Calculated properties

formula; space group; method; result
HoNiGe2; Cmcm; r²SCAN; "ε2^inter(0.5 eV) 47; ε2^inter(0.75 eV) 35; ε2^inter(1 eV) 24; ε2^inter(1.25 eV) 22; ε2^inter(1.5 eV) 18; ε2^inter(2 eV) 16"
Sc2Rh3Si; P63/mmc; r²SCAN; "ε2^inter(0.5 eV) 68; ε2^inter(0.75 eV) 50; ε2^inter(1 eV) 35; ε2^inter(1.25 eV) 31; ε2^inter(1.5 eV) 32; ε2^inter(2 eV) 27"
Y2NiSn6; Cmmm; r²SCAN; "ε2^inter(0.5 eV) 53; ε2^inter(0.75 eV) 48; ε2^inter(1 eV) 34; ε2^inter(1.25 eV) 30; ε2^inter(1.5 eV) 31; ε2^inter(2 eV) 23"
CaPd5In7; Imm2; r²SCAN; "ε2^inter(3 eV) 11; ε2^inter(5 eV) 6.3"
CaScCu2Ga2; P-3m1; r²SCAN; "ε2^inter(0.5 eV) 24; ε2^inter(0.75 eV) 25; ε2^inter(1 eV) 12; ε2^inter(1.25 eV) 11; ε2^inter(1.5 eV) 19; ε2^inter(2 eV) 16"
LaMgAg2In2; P-3m1; r²SCAN; "ε2^inter(3 eV) 11; ε2^inter(5 eV) 4.9"
CrP; P63/mmc; r²SCAN; "ε2^inter(0.5 eV) 24; ε2^inter(0.75 eV) 21; ε2^inter(1 eV) 22; ε2^inter(1.25 eV) 18; ε2^inter(1.5 eV) 15; ε2^inter(2 eV) 14"
Mn2WAl; Fm-3m; r²SCAN; "ε2^inter(0.5 eV) 21; ε2^inter(0.75 eV) 25; ε2^inter(1 eV) 24; ε2^inter(1.25 eV) 25; ε2^inter(1.5 eV) 21; ε2^inter(2 eV) 19"
Y8AsTe4Se3; R-3m; r2SCAN+rVV10; "ε2^inter(3 eV) 3.3; ε2^inter(5 eV) 8.5"
HfTaCu2Si4; P4mm; r²SCAN; "ε2^inter(0.5 eV) 21; ε2^inter(0.75 eV) 23; ε2^inter(1 eV) 35; ε2^inter(1.25 eV) 26; ε2^inter(1.5 eV) 26; ε2^inter(2 eV) 31"
Ca3Pt8Ga; R3m; r²SCAN; "ε2^inter(0.5 eV) 70; ε2^inter(0.75 eV) 42; ε2^inter(1 eV) 35; ε2^inter(1.25 eV) 28; ε2^inter(1.5 eV) 23; ε2^inter(2 eV) 23"
Nb2PtSe4S2; C2/m; r2SCAN+rVV10; "ε2^inter(0.5 eV) 14; ε2^inter(0.75 eV) 7.2; ε2^inter(1 eV) 4.1; ε2^inter(1.25 eV) 3.8; ε2^inter(1.5 eV) 6.3; ε2^inter(2 eV) 7.1"
AcSnH; Cmcm; r²SCAN; "ε2^inter(0.5 eV) 21; ε2^inter(0.75 eV) 17; ε2^inter(1 eV) 17; ε2^inter(1.25 eV) 14; ε2^inter(1.5 eV) 13; ε2^inter(2 eV) 15"
Hf2Cu5Zn5; Pmmm; r²SCAN; "ε2^inter(3 eV) 10; ε2^inter(5 eV) 10"
Rh2PdSn; P4/mmm; r²SCAN; "ε2^inter(0.5 eV) 26; ε2^inter(0.75 eV) 36; ε2^inter(1 eV) 42; ε2^inter(1.25 eV) 37; ε2^inter(1.5 eV) 35; ε2^inter(2 eV) 27"
ScNb2Ge2; P4/mbm; r²SCAN; "ε2^inter(0.5 eV) 18; ε2^inter(0.75 eV) 18; ε2^inter(1 eV) 18; ε2^inter(1.25 eV) 35; ε2^inter(1.5 eV) 30; ε2^inter(2 eV) 22"
Sc2MgTiO; P4/mmm; r²SCAN; "ε2^inter(0.5 eV) 32; ε2^inter(0.75 eV) 44; ε2^inter(1 eV) 34; ε2^inter(1.25 eV) 24; ε2^inter(1.5 eV) 23; ε2^inter(2 eV) 14"
Sr2Pt2In; Immm; r²SCAN; "ε2^inter(0.5 eV) 56; ε2^inter(0.75 eV) 39; ε2^inter(1 eV) 21; ε2^inter(1.25 eV) 15; ε2^inter(1.5 eV) 13; ε2^inter(2 eV) 11"
Nb4Ru5Ir; P-1; r²SCAN; "ε2^inter(3 eV) 32; ε2^inter(5 eV) 14"
FeNi6Zn2; P-62m; r²SCAN; "ε2^inter(0.5 eV) 63; ε2^inter(0.75 eV) 48; ε2^inter(1 eV) 43; ε2^inter(1.25 eV) 34; ε2^inter(1.5 eV) 27; ε2^inter(2 eV) 22"
NiRhZn4; C2/m; r²SCAN; "ε2^inter(0.5 eV) 58; ε2^inter(0.75 eV) 34; ε2^inter(1 eV) 24; ε2^inter(1.25 eV) 19; ε2^inter(1.5 eV) 15; ε2^inter(2 eV) 14"
PdCu3Al2; Fddd; r²SCAN; "ε2^inter(3 eV) 12; ε2^inter(5 eV) 7.0"
Hf4NbC5; R-3m; r²SCAN; "ε2^inter(0.5 eV) 38; ε2^inter(0.75 eV) 26; ε2^inter(1 eV) 16; ε2^inter(1.25 eV) 13; ε2^inter(1.5 eV) 12; ε2^inter(2 eV) 14"
Tl5Ca3Cl12; P-62m; r2SCAN+rVV10; "ε2^inter(0.5 eV) 4.7; ε2^inter(0.75 eV) 0.94; ε2^inter(1 eV) 0.23; ε2^inter(1.25 eV) 0.35; ε2^inter(1.5 eV) 0.60; ε2^inter(2 eV) 0.44"
Sr5Zn4Al; P4/mmm; r²SCAN; "ε2^inter(0.5 eV) 63; ε2^inter(0.75 eV) 41; ε2^inter(1 eV) 18; ε2^inter(1.25 eV) 11; ε2^inter(1.5 eV) 11; ε2^inter(2 eV) 13"
SrInGe; C2/m; r²SCAN; "ε2^inter(3 eV) 21; ε2^inter(5 eV) 5.2"
V2FeCoIr2Al2; P-4m2; r²SCAN; "ε2^inter(0.5 eV) 36; ε2^inter(0.75 eV) 36; ε2^inter(1 eV) 34; ε2^inter(1.25 eV) 27; ε2^inter(1.5 eV) 25; ε2^inter(2 eV) 20"
CaAuGa5; P4/mmm; r²SCAN; "ε2^inter(3 eV) 12; ε2^inter(5 eV) 5.1"
Zr12TiZn3; P4/mmm; r²SCAN; "ε2^inter(3 eV) 14; ε2^inter(5 eV) 6.7"
ErPt2; Fd-3m; r²SCAN; "ε2^inter(0.5 eV) 45; ε2^inter(0.75 eV) 64; ε2^inter(1 eV) 33; ε2^inter(1.25 eV) 23; ε2^inter(1.5 eV) 17; ε2^inter(2 eV) 22"
Zn6Ga8Sn; R-3; r²SCAN; "ε2^inter(0.5 eV) 244; ε2^inter(0.75 eV) 146; ε2^inter(1 eV) 88; ε2^inter(1.25 eV) 63; ε2^inter(1.5 eV) 49; ε2^inter(2 eV) 29"
La2Ir3Sn; R-3m; r²SCAN; "ε2^inter(0.5 eV) 82; ε2^inter(0.75 eV) 49; ε2^inter(1 eV) 30; ε2^inter(1.25 eV) 30; ε2^inter(1.5 eV) 27; ε2^inter(2 eV) 21"